Simulation summary

r2SCAN gives Hf2Mn3Al (P63/mmc) an avg. Bader vol. (Hf) of 16.2 Å3, an avg. Bader vol. (Mn) of 16.9 Å3 and an avg. Bader vol. (Al) of 14.3 Å3.

r2SCAN gives ordered TaW1.5Mo0.5 (Cmmm) a Ta 5d PDOS at EF (states/eV/Ta atom) of 0.28, a W 5d PDOS at EF (states/eV/W atom) of 0.37 and a Mo 4d PDOS at EF (states/eV/Mo atom) of 0.22.

r2SCAN predicts that rhombohedral YOF (R-3m) has an Y-projected mean phonon frequency of 195 cm^-1, an O-projected mean phonon frequency of 429 cm^-1 and a F-projected mean phonon frequency of 284 cm^-1.

r²SCAN with dielectric-dependent hybrid r²SCAN band edges predicts that the interface between a-HfO2 and Si (100) (remark: a learned potential made the glass; doubtful; this method failed its lab check) has a barrier from the valence band of the semiconductor to the conduction band of the insulator of 2.19 eV.

LDA predicts that GaAgSc (P-6m2) has a formation energy of -0.52 eV/atom.

r2SCAN gives PtHfY (P4/nmm) a principal component of the electric field gradient at the yttrium site of -2.63 ×10²¹ V/m², an Y-site field-gradient asymmetry parameter of 0.00 and a Hf-site field-gradient asymmetry parameter of 0.00.

HSE03 gives HfZrAg (P4/nmm) an atomic volume of 21.1 A^3/atom.

derived from AMSET without the carriers' screening of phonons (r²SCAN's bands fitted to HSE06's, with spin-orbit coupling), and from the phonons' Boltzmann equation (r²SCAN) gives antiperovskite BiCa3N a figure of merit zT at 600 K and optimal hole doping, with κl scaled from its 300 K value of 0.137.